{"formula": "hexagonal Dy2O3", "case": "substitutional Fe impurity at the Dy site, in the growth that favours it most", "xc": "r2SCAN with HSE06 band edges", "E_f(q = +3, EF = E_VBM) [eV]": -0.04, "E_f(q = +2, EF = E_VBM) [eV]": 0.16, "E_f(q = +1, EF = E_VBM) [eV]": 0.55, "E_f(q = 0, EF = E_VBM) [eV]": 1.59, "E_f(q = -1, EF = E_VBM) [eV]": 4.35, "E_f(q = -2, EF = E_VBM) [eV]": 9.16}
{"formula": "polar orthorhombic zirconium oxide", "case": "Co incorporated on the Zr sublattice (CoZr), growth conditions giving the lowest defect formation energy", "xc": "r2SCAN with HSE06 band edges", "E_f(q = 0, EF = E_VBM) [eV]": 2.66, "E_f(q = -1, EF = E_VBM) [eV]": 4.14, "E_f(q = -2, EF = E_VBM) [eV]": 6.43}
{"formula": "Sr2CrN3", "sg": "#2", "case": "O incorporated on the N sublattice (ON), Wyckoff position 2i (0.4, 0.84, 0.91), at the chemical potential limit that most favours the defect", "xc": "r2SCAN with HSE06 band edges", "remark": "further charges may be stable", "E_f(q = -1, EF = E_VBM) [eV]": 3.16}
{"formula": "luzonite Cu3AsS4", "case": "Si incorporated on the As sublattice (SiAs), growth conditions giving the lowest defect formation energy", "xc": "r2SCAN with HSE06 band edges", "remark": "further charges may be stable", "E_f(q = -1, EF = E_VBM) [eV]": 0.31}
{"formula": "Ge(TeO3)2", "sg": "#14", "case": "Cr incorporated on the Te sublattice (CrTe), growth conditions giving the lowest defect formation energy", "xc": "r2SCAN with HSE06 band edges", "E_f(q = +2, EF = E_VBM) [eV]": -0.34, "E_f(q = +1, EF = E_VBM) [eV]": 0.84, "E_f(q = 0, EF = E_VBM) [eV]": 3.13, "E_f(q = -1, EF = E_VBM) [eV]": 5.89, "E_f(q = -2, EF = E_VBM) [eV]": 10.54}
{"formula": "BaGe2P2", "sg": "#105", "case": "As incorporated on the P sublattice (AsP), growth conditions giving the lowest defect formation energy", "xc": "r2SCAN with HSE06 band edges", "E_f(q = 0, EF = E_VBM) [eV]": 0.07}
{"formula": "rhombohedral tetraboron carbide", "case": "P incorporated on the C sublattice (PC), 3a (0, 0, 0), allowed μi giving the lowest defect ΔHf", "xc": "r2SCAN with HSE06 band edges", "E_f(q = +1, EF = E_VBM) [eV]": 1.70, "E_f(q = 0, EF = E_VBM) [eV]": 3.24, "E_f(q = -1, EF = E_VBM) [eV]": 6.01}
{"formula": "scheelite-type barium tungsten oxide", "case": "vacancy on the O sublattice (VO), growth conditions giving the lowest defect formation energy", "xc": "r2SCAN with HSE06 band edges", "remark": "further charges may be stable", "E_f(q = +2, EF = E_VBM) [eV]": -5.03, "E_f(q = +1, EF = E_VBM) [eV]": -1.53, "E_f(q = 0, EF = E_VBM) [eV]": 1.88, "E_f(q = -1, EF = E_VBM) [eV]": 7.67}
{"formula": "Li5TaO5", "sg": "C2/m", "case": "interstitial Li, in the growth that favours it most", "xc": "r2SCAN with HSE06 band edges", "remark": "further charges may be stable", "E_f(q = +1, EF = E_VBM) [eV]": -2.61, "E_f(q = 0, EF = E_VBM) [eV]": 2.01}
{"formula": "BaCl2·H2O", "sg": "Pnma", "case": "S on Cl's site, site 4c at 0.38 0.25 0.83, in the growth that favours it most", "xc": "r2SCAN with HSE06 band edges", "remark": "further charges may be stable", "E_f(q = +3, EF = E_VBM) [eV]": -0.10, "E_f(q = 0, EF = E_VBM) [eV]": 3.41, "E_f(q = -1, EF = E_VBM) [eV]": 5.84}
{"formula": "HfS3", "sg": "Cmcm", "case": "P on S's site, site 8g at 0.2 0.91 0.25, in the growth that favours it most", "xc": "r2SCAN+rVV10 with HSE06 band edges", "remark": "further charges may be stable", "E_f(q = +3, EF = E_VBM) [eV]": 1.05, "E_f(q = +2, EF = E_VBM) [eV]": 1.32, "E_f(q = +1, EF = E_VBM) [eV]": 1.48, "E_f(q = 0, EF = E_VBM) [eV]": 2.15, "E_f(q = -1, EF = E_VBM) [eV]": 3.28}
{"formula": "MgBeO2", "sg": "Pna21", "case": "interstitial Mg, in the growth that favours it most", "xc": "r2SCAN with HSE06 band edges", "remark": "further charges may be stable", "E_f(q = +2, EF = E_VBM) [eV]": -4.77}
{"formula": "Rb2(OH)Br", "sg": "P21/m", "case": "F on O's site, in the growth that favours it most", "xc": "r2SCAN+rVV10 with HSE06 band edges", "E_f(q = 0, EF = E_VBM) [eV]": 3.15, "E_f(q = -1, EF = E_VBM) [eV]": 6.64}
{"formula": "La2SnS5", "sg": "#55", "case": "interstitial H atom (H(i)), growth conditions giving the lowest defect formation energy", "xc": "r2SCAN with HSE06 band edges", "E_f(q = +1, EF = E_VBM) [eV]": 0.24, "E_f(q = 0, EF = E_VBM) [eV]": 0.83}
{"formula": "BaCaZnP2", "sg": "Cmc21", "case": "Ba on Ca's site, in the growth that favours it most", "xc": "r2SCAN+rVV10 with HSE06 band edges", "E_f(q = 0, EF = E_VBM) [eV]": 0.91}
{"formula": "BiCuW2O8", "sg": "P-1", "case": "F on O's site, site 2i at 0.5 0.73 0.92, in the growth that favours it most", "xc": "r2SCAN with HSE06 band edges", "remark": "further charges may be stable", "E_f(q = +1, EF = E_VBM) [eV]": -0.10, "E_f(q = 0, EF = E_VBM) [eV]": 1.44}
{"formula": "Ag2Ga2SeS3", "sg": "#5", "case": "antisite S on the Se sublattice (SSe), growth conditions giving the lowest defect formation energy", "xc": "r2SCAN with HSE06 band edges", "E_f(q = 0, EF = E_VBM) [eV]": 0.00}
{"formula": "Ag2ZnIn2S5", "sg": "Cm", "case": "Al on Zn's site, in the growth that favours it most", "xc": "r2SCAN with HSE06 band edges", "E_f(q = +1, EF = E_VBM) [eV]": -0.46, "E_f(q = 0, EF = E_VBM) [eV]": 0.76}
{"formula": "MgS (magnesium monosulfide)", "sg": "#160", "case": "N incorporated on the S sublattice (NS), 3a (0, 0, 0.08), allowed μi giving the lowest defect ΔHf", "xc": "r2SCAN with HSE06 band edges", "E_f(q = 0, EF = E_VBM) [eV]": 2.44, "E_f(q = -1, EF = E_VBM) [eV]": 3.81}
{"formula": "Fr2ZrW3O12", "sg": "#5", "case": "Pm incorporated on the Zr sublattice (PmZr), growth conditions giving the lowest defect formation energy", "xc": "r2SCAN with HSE06 band edges", "E_f(q = +2, EF = E_VBM) [eV]": -0.32, "E_f(q = +1, EF = E_VBM) [eV]": 0.94, "E_f(q = -1, EF = E_VBM) [eV]": 3.54}
{"formula": "AgInGeTe4", "sg": "#82", "case": "antisite Ag on the In sublattice (AgIn), growth conditions giving the lowest defect formation energy", "xc": "r2SCAN+rVV10 with HSE06 band edges", "remark": "further charges may be stable", "E_f(q = 0, EF = E_VBM) [eV]": 1.22, "E_f(q = -1, EF = E_VBM) [eV]": 1.36, "E_f(q = -2, EF = E_VBM) [eV]": 1.78}
{"formula": "LiNbCl6 (lithium hexachloroniobate)", "sg": "#148", "case": "vacancy on the Cl sublattice (VCl), growth conditions giving the lowest defect formation energy", "xc": "r2SCAN+rVV10 with HSE06 band edges", "remark": "further charges may be stable; The perfect crystal gains by a distortion that a defect or a carrier set off in another calculation, so it is probably unstable at 0 K, and these numbers are for the undistorted form", "E_f(q = +1, EF = E_VBM) [eV]": -1.62, "E_f(q = 0, EF = E_VBM) [eV]": 0.69}
{"formula": "Zn(NH3)CO3", "sg": "Pna21", "case": "S on N's site, in equilibrium with the phases into which the crystal would decompose", "xc": "r2SCAN+rVV10 with HSE06 band edges", "E_f(q = -1, EF = E_VBM) [eV]": 6.00}
{"formula": "Ba2Zr7O16", "sg": "#148", "case": "Al incorporated on the Zr sublattice (AlZr), 18f (0.0, 0.37, 0.88), growth conditions giving the lowest defect formation energy", "xc": "r2SCAN with HSE06 band edges", "remark": "further charges may be stable", "E_f(q = 0, EF = E_VBM) [eV]": 2.40, "E_f(q = -1, EF = E_VBM) [eV]": 3.51}
{"formula": "Ba2ZnSb2", "sg": "Ibam", "case": "interstitial Sb, in the growth that favours it most", "xc": "r2SCAN+rVV10 with HSE06 band edges", "E_f(q = +1, EF = E_VBM) [eV]": 1.32}
{"formula": "NaErO2", "sg": "C2/c", "case": "interstitial Er, in the growth that favours it most", "xc": "r2SCAN with HSE06 band edges", "remark": "further charges may be stable", "E_f(q = +3, EF = E_VBM) [eV]": -8.48}
{"formula": "Mg3Al2Si3O12", "sg": "Ia-3d", "case": "interstitial H, in the growth that favours it most", "xc": "r2SCAN with HSE06 band edges", "E_f(q = +1, EF = E_VBM) [eV]": -1.96, "E_f(q = -1, EF = E_VBM) [eV]": 7.74}
{"formula": "Sr2ZnMoO6", "sg": "#87", "case": "interstitial H atom (H(i)), growth conditions giving the lowest defect formation energy", "xc": "r2SCAN with HSE06 band edges", "remark": "further charges may be stable", "E_f(q = +1, EF = E_VBM) [eV]": -1.84, "E_f(q = 0, EF = E_VBM) [eV]": 1.21}
{"formula": "MgP2O6 (magnesium metaphosphate)", "sg": "#15", "case": "interstitial O (O(i)), growth conditions giving the lowest defect formation energy", "xc": "r2SCAN with HSE06 band edges", "E_f(q = +2, EF = E_VBM) [eV]": 2.40, "E_f(q = +1, EF = E_VBM) [eV]": 2.25, "E_f(q = 0, EF = E_VBM) [eV]": 3.73, "E_f(q = -1, EF = E_VBM) [eV]": 7.05, "E_f(q = -2, EF = E_VBM) [eV]": 10.01}
{"formula": "chalcopyrite ZnGeP2", "sg": "I-42d", "case": "Fe on Zn's site, in the growth that favours it most", "xc": "r2SCAN with HSE06 band edges", "E_f(q = +2, EF = E_VBM) [eV]": 1.40, "E_f(q = +1, EF = E_VBM) [eV]": 0.97, "E_f(q = 0, EF = E_VBM) [eV]": 1.12, "E_f(q = -1, EF = E_VBM) [eV]": 2.10, "E_f(q = -2, EF = E_VBM) [eV]": 4.25, "E_f(q = -3, EF = E_VBM) [eV]": 6.71}
{"formula": "MgTe2O5", "sg": "Pbcn", "case": "O vacancy, site 8d at 0.19 0.21 0.18, in the growth that favours it most", "xc": "r2SCAN with HSE06 band edges", "remark": "further charges may be stable", "E_f(q = +2, EF = E_VBM) [eV]": -0.85, "E_f(q = +1, EF = E_VBM) [eV]": 0.28, "E_f(q = 0, EF = E_VBM) [eV]": 1.39}
{"formula": "ErMoO4Cl", "sg": "#12", "case": "interstitial O (O(i)), growth conditions giving the lowest defect formation energy", "xc": "r2SCAN with HSE06 band edges", "E_f(q = +2, EF = E_VBM) [eV]": 1.79, "E_f(q = +1, EF = E_VBM) [eV]": 2.31, "E_f(q = 0, EF = E_VBM) [eV]": 3.18, "E_f(q = -1, EF = E_VBM) [eV]": 4.93, "E_f(q = -2, EF = E_VBM) [eV]": 6.93}